Calculated properties

| compound | symmetry | method | result |
|---|---|---|---|
| AuNa3K2O4 | C2/m | r2SCAN | volume of the unit cell 330.6 Å³; number of formula units Z 2 |
| RhCo2Mn3As3 | Amm2 | r2SCAN | volume of the unit cell (18 atoms) 249.1 Å³ |
| Y2In2B3N7 | Imm2 | PET-OMat-S (machine-learned potential) | volume of the unit cell 320.4 Å³; number of atoms in the cell 28 |
| Al3GaN3P | Amm2 | PBEsol | volume of the unit cell (16 atoms) 204.1 Å³ |